DFT results

- cuspidine-type Nd4Ga2O9: r²SCAN shifted to the HSE06 gap refractive index at 589 nm (at 27° from c) 1.90, refractive index at 589 nm (at 46° from a) 1.91, refractive index at 589 nm (along b) 1.91
- C28H40NiO2P2 (P-1): r²SCAN+rVV10 shifted to the HSE06 gap refractive index at 589 nm (at 46° from a) 1.60, refractive index at 589 nm (at 30° from b) 1.81, refractive index at 589 nm (at 17° from c) 1.86
- P2 Pm1 S7 Tl2 (C2/m): r²SCAN+rVV10 shifted to the HSE06 gap refractive index at 589 nm (at 17° from a) 2.46, refractive index at 589 nm (along b) 2.58, refractive index at 589 nm (at 36° from c) 2.60
- Mg2 Mn1 O6 Pu1 (R3): r²SCAN+U shifted to the HSE06 gap refractive index at 589 nm (across c) 2.59, refractive index at 589 nm (along c) 2.75
- Cs3 F9 Hg2 Pb1 (P-3m1): r²SCAN shifted to the HSE06 gap refractive index at 589 nm (across c) 1.74, refractive index at 589 nm (along c) 1.76
- Ca4AlTi3Si4O19F (P-1): r²SCAN shifted to the HSE06 gap refractive index at 589 nm (at 47° from c) 1.86, refractive index at 589 nm (at 43° from c) 1.87, refractive index at 589 nm (along b) 2.00
- In1 Na5 O4 (Pbca): r²SCAN shifted to the HSE06 gap refractive index at 589 nm (along a) 1.76, refractive index at 589 nm (along b) 1.74, refractive index at 589 nm (along c) 1.75
- Hf2 Mg1 O5 (Cmcm): r²SCAN shifted to the HSE06 gap refractive index at 589 nm (along a) 1.87, refractive index at 589 nm (along b) 1.92, refractive index at 589 nm (along c) 1.87
- LiLaSiO4 (P21/c): r²SCAN shifted to the HSE06 gap refractive index at 589 nm (along b) 1.72, refractive index at 589 nm (along c) 1.74, refractive index at 589 nm (perpendicular to the bc plane) 1.76 [lab value: LiLaSiO4 (hexagonal, nepheline type): refractive index = 1.87 (at 589 nm, in the basal plane), refractive index = 1.843 (at 589 nm, along c)]
- C1 F2 Ho1 Tb1 (P3m1): r²SCAN shifted to the HSE06 gap refractive index at 589 nm (across c) 3.50, refractive index at 589 nm (along c) 2.55
- C18H30F2O2P2 (P-1): r²SCAN+rVV10 shifted to the HSE06 gap refractive index at 589 nm (at 30° from a) 1.65, refractive index at 589 nm (at 50° from b) 1.80, refractive index at 589 nm (at 36° from c) 1.83
- N1 Nb1 O1 (Fdd2): r²SCAN shifted to the HSE06 gap refractive index at 589 nm (along a) 3.14, refractive index at 589 nm (along b) 3.48, refractive index at 589 nm (along c) 3.24
- Mg5 Se1 Te4 (P3m1): r²SCAN+rVV10 shifted to the HSE06 gap refractive index at 589 nm (across c) 2.36, refractive index at 589 nm (along c) 2.39
- Al1 F6 In1 Zn1 (Imma): r²SCAN shifted to the HSE06 gap refractive index at 589 nm (along a) 1.68, refractive index at 589 nm (along b) 1.63, refractive index at 589 nm (along c) 1.65
- Cu3 P11 (Cm): r²SCAN shifted to the HSE06 gap refractive index at 589 nm (at 20° from a) 4.13, refractive index at 589 nm (at 50° from c) 4.15, refractive index at 589 nm (along b) 4.20
- C6H12O (Pc): r²SCAN+rVV10 shifted to the HSE06 gap refractive index at 589 nm (along b) 1.58, refractive index at 589 nm (at 15° from a) 1.59, refractive index at 589 nm (at 33° from c) 1.60